When KMgAs (space group P4/nmm) is calculated with PET-MAD-S 1.6 (machine-learned potential), the volume of the conventional unit cell (Z = 2) is 160.5 Å³ and the volume per atom is 26.75 Å³. We ran r²SCAN on monoclinic Ba4Fe4O11 (space group Cm) and found that its volume of the conventional unit cell is 531.2 Å³ and its number of atoms in the cell is 38. When orthorhombic NaP3O4Br2 (space group Amm2) is calculated with GGA-PBEsol, the volume of the conventional unit cell (Z = 2) is 289.8 Å³ and the volume per atom is 14.49 Å³. When monoclinic Na2CO3 (space group C2) is calculated with r²SCAN, the volume of the conventional unit cell (Z = 4) is 270.0 Å³. When hexagonal Fe2BP3O12 (space group P63/m) is calculated with HSE06+D3, the volume of the conventional unit cell (36 atoms) is 410.4 Å³ and the volume per atom is 11.40 Å³. We ran r2SCAN+rVV10 on rhombohedral CoPt2NiSi2 (space group R3m) and found that its volume of the conventional unit cell (hexagonal axes, Z = 3) is 243.3 Å³. We ran LDA on CsKGe2I6 (space group R3m) and found that its volume of the conventional unit cell (hexagonal axes) is 1184 Å³ and its number of formula units Z is 3. We ran vdW-DF-C09 on orthorhombic perovskite BaTiO3 and found that its volume of the conventional unit cell is 127.5 Å³ and its number of formula units Z is 2.